First-principles data

r2SCAN+rVV10 predicts that GdAsTe (Pnma) has a mean Bader atomic volume of gadolinium of 17.6 Å3, a mean Bader atomic volume of arsenic of 24.6 Å3 and a mean Bader atomic volume of tellurium of 34.6 Å3. DFT-HSE06 predicts that amorphous Si18Sb5Te51.6Se25.4 (remark: a learned potential made the glass) has a computed energy gap excluding band tails of 1.726 eV. DFT-r2SCAN predicts that Y₂CSe (R3m) has an electron DOS mass mde of 0.95 m₀, a CB effective density of states at 300 K of 2.3e+19 cm⁻³, a CB1–CB2 separation of 3.06 eV, an effective mass of a hole (m*h) of 0.68 m₀, a hole DOS effective mass of 1.3 m₀ and an effective density of states in the valence band at 300 K of 3.9e+19 cm⁻³. DFT-PBEsol gives an Ir atom occupying a Pt lattice site (site 2 of 2) in D022 VPt₃ (1 of 24 replaced) a ΔE_sub of 0.25 eV.